DFT results

compound & space group & method & result \\
\hline
rhombohedral Ag$_2$Zn(CO$_3$)$_2$ & R-3 & DFT-r2SCAN & centroid of the Ag-projected phonon DOS 83 cm⁻¹; centroid of the Zn-projected phonon DOS 162 cm⁻¹; centroid of the C-projected phonon DOS 981 cm⁻¹; centroid of the O-projected phonon DOS 493 cm⁻¹ \\
monoclinic Ni$_2$PdF$_8$ & C2/m & r2SCAN+U & centroid of the Ni-projected phonon DOS 222 cm⁻¹; centroid of the Pd-projected phonon DOS 276 cm⁻¹; centroid of the F-projected phonon DOS 327 cm⁻¹ \\
rhombohedral GaMoF$_6$ & R-3 & r2SCAN+U & centroid of the Ga-projected phonon DOS 262 cm⁻¹; centroid of the Mo-projected phonon DOS 234 cm⁻¹; centroid of the F-projected phonon DOS 321 cm⁻¹ \\
SnMoO2 & P2/c & r2SCAN+U+rVV10 & centroid of the Sn-projected phonon DOS 97 cm⁻¹; centroid of the Mo-projected phonon DOS 215 cm⁻¹; centroid of the O-projected phonon DOS 419 cm⁻¹ \\
triclinic Mo$_3$S$_4$ & P-1 & DFT-r2SCAN & centroid of the Mo-projected phonon DOS 201 cm⁻¹; centroid of the S-projected phonon DOS 310 cm⁻¹ \\
Li3SmSb2 & P-3m1 & DFT-r2SCAN & DOS-weighted average phonon frequency ω$_{av}$ 199 cm⁻¹; Debye temperature from the mean phonon frequency 382 K; width of the largest phonon bandgap 51 cm⁻¹; zero-point energy correction 37.1 meV per atom; specific heat at constant volume at 298 K 0.327 J g⁻¹ K⁻¹ \\
orthorhombic BaGa$_2$Se$_2$S$_2$ & Cccm & r2SCAN+rVV10 & centroid of the Ba-projected phonon DOS 81 cm⁻¹; centroid of the Ga-projected phonon DOS 181 cm⁻¹; centroid of the Se-projected phonon DOS 146 cm⁻¹; centroid of the S-projected phonon DOS 237 cm⁻¹ \\
orthorhombic Mg$_3$MoN$_4$ & Pmn2$_1$ & DFT-r2SCAN & centroid of the Mg-projected phonon DOS 317 cm⁻¹; centroid of the Mo-projected phonon DOS 288 cm⁻¹; centroid of the N-projected phonon DOS 542 cm⁻¹ \\